compound	symmetry	functional	result
In3Se4	R-3m	phonons alone in r2SCAN, at 300 K	conduction-electron mean free path at 300 K calculated with r2SCAN plus any correction for spin-orbit interaction 5.1 nm; intrinsic (phonon-limited) resistivity ρ at 300 K 99.30 micro-ohm cm
tetragonal ordered W<sub>0.5</sub>Mo<sub>0.5</sub>Si<sub>2</sub>	P4/mmm, #123	the Boltzmann equation for a metal (on r2SCAN's electron-phonon coupling, with PBEsol's spin-orbit correction)	conduction-electron mean free path at 300 K calculated with r2SCAN plus any correction for spin-orbit interaction 43.6 nm; intrinsic (phonon-limited) resistivity ρ at 300 K 13.73 micro-ohm cm; r2SCAN square-wire resistivity ρ (w = 8 nm, T = 300 K, any SOC correction included) 38.7 micro-ohm cm; Drude relaxation time at 300 K (r2SCAN, with any spin-orbit correction) 63.5 fs; r2SCAN electrical resistivity anisotropy ratio (max/min, including any SOC correction) 1.43; phonon-limited resistivity at 300 K along the most conductive direction (r2SCAN, with any spin-orbit correction) 10.96 micro-ohm cm